Computed values

Q: What does r²SCAN+U give for Sr2CoWO6 (P21/c)?
A: The magnitude of the Co spin magnetic moment with spin-orbit coupling is 2.62 μB.

Task: estimate the r²SCAN+rVV10 result for Zr_Mn in CrB-type MnB (1 out of 12).
Answer: mean density of states in a window of roughly ±0.4 eV centred on E_F 0.374 states/eV per atom, spin polarization near E_F 10.55 %, net magnetic moment of the simulation cell (spin only) 22.78 μB and max. atomic spin moment m_s 2.295 μB

Task: estimate the r²SCAN result for orthorhombic GdYB8 (Cmmm).
Answer: B 2p orbital occupancy per atom 2.4 and centre of gravity of the occupied B 2p states with respect to the Fermi energy -5.27 eV

Q: What does r²SCAN+rVV10 give for the (301) surface of In4S (I4/m)?
A: The γ_surf is 0.46 J/m^2.

Q: What does r²SCAN give for triclinic Ba7Sr8YO2(O2)15 (P1) (remark: the magnetic order is undecided)?
A: The magnetic moment is 0.02 Bohr magnetons per atom.

Q: What does r²SCAN+rVV10 give for monoclinic Pb2Pt3O8 (C2/m)?
A: The electron effective mass is 1.20 mₑ.

Q: What does r²SCAN+rVV10 give for rhombohedral In4Br7 (R-3m)?
A: The nearest-neighbour bond length d(In–Br) is 2.50 Å.

Q: What does r²SCAN give for TaNiRuRh (Pmmm)?
A: The computed electronic band gap is 0.00 eV.

Task: estimate the r²SCAN+rVV10 result for a-Si0.72P0.28O2.14 (remark: a learned potential made the glass; this method failed its lab check; its conductivities tend to be low).
Answer: thermal conductivity at 100 K from Allen-Feldman theory 0.397 W/m-K, thermal conductivity at 150 K from Allen-Feldman theory 0.551 W/m-K, thermal conductivity at 200 K from Allen-Feldman theory 0.660 W/m-K, thermal conductivity at 250 K from Allen-Feldman theory 0.740 W/m-K, thermal conductivity at 400 K from Allen-Feldman theory 0.885 W/m-K and thermal conductivity at 500 K from Allen-Feldman theory 0.939 W/m-K

Q: What does r²SCAN give for cubic Mg3Ga (Pm-3m)?
A: The wavelength of the reflectance dip is 500 nm and the reflectance R(λ_dip) is 77 %.

Q: What does HSE12s give for cubic Al (Fm-3m) (applied [001]–[110] shear of +2.25%)?
A: The mean density of states in a window of roughly ±0.2 eV centred on E_F is 0.348 states/eV per atom and the average v_F is 15.88 10⁵ m/s.

Q: What does HSE06 give for orthorhombic MnTe2 (Cmce) (-1.6% biaxial strain parallel to (001))?
A: The max. atomic spin moment m_s is 3.828 μB.
Measurements on unstrained MnTe2 (cubic, Pa-3) find an ordered moment of 5 μB (for Mn, 4.2 K).

Q: What does r²SCAN give for V_As in cubic GaAs (remark: v_As can rearrange into a lower defect)?
A: The metastable (+3/+2) CTL above the VBM is -0.03 eV, the metastable (+1/0) CTL above the VBM is 0.68 eV and the metastable (0/−1) CTL above the VBM is 0.43 eV.

Task: estimate the r²SCAN result for NdAgSn (P63mc).
Answer: Nd 5d orbital occupancy per atom 2.2, centre of gravity of the occupied Nd 5d states with respect to the Fermi energy -2.39 eV, Ag 4d orbital occupancy per atom 9.7, centre of gravity of the occupied Ag 4d states with respect to the Fermi energy -5.33 eV, Sn 5s orbital occupancy per atom 1.4 and centre of gravity of the occupied Sn 5s states with respect to the Fermi energy -7.75 eV

Q: What does r²SCAN give for tetragonal TiNb5Sn2 (P-4m2)?
A: The d ln M/d ln V is 7.09 and the bulk modulus is 158 GPa.

Task: estimate the r²SCAN result for orthorhombic Sr3Pt4Al4 (Cmcm).
Answer: Re ε_r at 633 nm wavelength -6.4 and imaginary part of the dielectric constant at a wavelength of 633 nm 16